DFT results

At the PET-MAD-S 1.6 (machine-learned potential) level, C4Hf5O (R-3m) shows a cell volume V (hexagonal axes) of 372.5 Å³ and a number of atoms in the cell of 30.
At the r2SCAN meta-GGA level, Na9CaZr24N36 (P2) shows a volume of the unit cell of 933.8 Å³, a number of atoms in the cell of 70 and a volume per atom of 13.34 Å³.
At the r2SCAN meta-GGA level, Ir2PdSi2 (P4/mbm) shows a conventional cell volume (10 atoms) of 136.7 Å³ and a volume per atom of 13.67 Å³.
At the PET-OMat-S (machine-learned potential) level, Ir3Se2Te4 (C2/m) shows a volume of the conventional unit cell of 414.6 Å³ and a number of formula units Z of 2.